With DFT-r2SCAN, we obtain for LiAgAlGaS$_{4}$ [I$\bar{4}$] a unit-cell volume (16 atoms) of 330.6 Å³.

Calculations on Cr$_{2}$SiO$_{4}$ [I4$_{1}$/amd] with r²SCAN+U yield a cell volume V of 329.8 Å³ and a number of formula units Z of 4.

Calculations on Sr$_{5}$Mo$_{2}$N$_{7}$ [P$\bar{1}$] with r²SCAN+rVV10 yield a cell volume V (Z = 2) of 491.7 Å³.

With PET-MAD-S 1.6 (machine-learned potential), we obtain for K$_{4}$GaBr$_{5}$ [I4] a cell volume (20 atoms) of 712.5 Å³.